DFT results

ferroelectric lithium niobate (R3c) (at 16 GPa) was studied in PBEsol (remark: doubtful), where its hole mass (harmonic mean over directions) equals 1.555 m_e.

Within rSCAN, indium aluminum nitride (InAlN2) (R3m) is found to have a hole mass (harmonic mean over directions) of 0.421 m_e.

Within TASK, CsAu (cesium auride) (Pm-3m) (-1.2% biaxial strain in the (110) plane) is found to have a hole mass (harmonic mean over directions) of 0.234 m_e.

calcium lead titanium oxide (CaPbTi2O6) (I-42m) was studied in PBE (remark: doubtful), where its hole mass (harmonic mean over directions) equals 1.310 m_e.

Within AM05, indium gallium aluminum arsenide (InGaAlAs3) (P3m1) (remark: doubtful: the gap is so narrow that the bands may be inverted) is found to have a hole mass (harmonic mean over directions) of 0.072 m_e.

Within vdW-DF-cx, gallium aluminum nitride (GaAlN2) (R3m) is found to have a hole mass (harmonic mean over directions) of 0.507 m_e.

Within PBEsol, the V-Fe-Bi compound VFeBi (F-43m) is found to have a hole mass (harmonic mean over directions) of 1.081 m_e, a shear modulus (Hill average) of 29.60 GPa, a Young's modulus (Hill average) of 83.54 GPa, an elastic constant C11 of 266.2 GPa and an elastic constant C12 of 102.3 GPa.

Within PBE, SnSi3O8 (P-4) (remark: doubtful) is found to have a hole mass (harmonic mean over directions) of 4.966 m_e.

Within WC, zircon-type lutetium orthovanadate (I41/amd) is found to have a hole mass (harmonic mean over directions) of 5.834 m_e.

rock-salt MgS (Fm-3m) (+1% biaxial strain in the (001) plane) was studied in PBEsol, where its hole mass (harmonic mean over directions) equals 0.483 m_e, its energy relative to the unstrained cell equals 1.785 meV/atom and its mean in-plane stress, positive in tension equals 1.620 GPa.

ZnIn2Se4 (zinc indium selenide) (I-4) was studied in PBEsol, where its hole mass (harmonic mean over directions) equals 0.221 m_e, its shear modulus (Hill average) equals 18.92 GPa, its Young's modulus (Hill average) equals 47.95 GPa, its elastic constant C11 equals 48.98 GPa, its elastic constant C12 equals 28.70 GPa and its elastic constant C13 equals 25.87 GPa.

magnesium tantalum niobium oxide (MgTaNbO6) (P-421m) (-1.5% biaxial strain in the (100) plane) was studied in PBEsol, where its hole mass (harmonic mean over directions) equals 2.253 m_e, its energy relative to the unstrained cell equals 4.395 meV/atom and its mean in-plane stress, positive in tension equals -4.106 GPa.

cesium potassium fluoride (Cs3KF4) (Pm-3m) was studied in PBEsol (remark: doubtful), where its hole mass (harmonic mean over directions) equals 1.660 m_e.

cadmium lead selenide (CdPbSe2) (P-4m2) was studied in LDA, where its hole mass (harmonic mean over directions) equals 0.661 m_e.

potassium magnesium bismuth hydride (KMgBiH6) (P3m1) was studied in r2SCAN, where its hole mass (harmonic mean over directions) equals 1.107 m_e.

Within PBE+D3(BJ), cesium lithium germanide (Cs3LiGe4) (Pnma) is found to have a hole mass (harmonic mean over directions) of 0.678 m_e.

MoSeTe (Pnma) was studied in r2SCAN+D3(BJ), where its hole mass (harmonic mean over directions) equals 1.207 m_e.

Within PBEsol, tetragonal SiS2 (I-42d) (on the lattice of GeS2) is found to have a hole mass (harmonic mean over directions) of 1.212 m_e.

Within PBE+D4, magnesite (magnesium carbonate) (R-3c) is found to have a hole mass (harmonic mean over directions) of 3.477 m_e.

Within TPSS, w-aluminum nitride is found to have a hole mass (harmonic mean over directions) of 0.645 m_e.

lithium calcium lead oxide (Li2CaPbO4) (I-42m) was studied in PBE, where its hole mass (harmonic mean over directions) equals 4.857 m_e.

Within GFN1-xTB (tight binding), InB3N4 (P-43m) is found to have a hole mass (harmonic mean over directions) of 1.076 m_e, a shear modulus (Hill average) of 123.5 GPa, a Young's modulus (Hill average) of 318.1 GPa, an elastic constant C11 of 382.1 GPa and an elastic constant C12 of 182.8 GPa.

AlBN2 (P-4m2) (+1.5% shear strain between [001] and [100]) was studied in LDA (remark: doubtful), where its hole mass (harmonic mean over directions) equals 0.922 m_e.

Within PBEsol, Ge7Si3 (R3m) (remark: doubtful: the gap is so narrow that the bands may be inverted) is found to have a hole mass (harmonic mean over directions) of 0.064 m_e.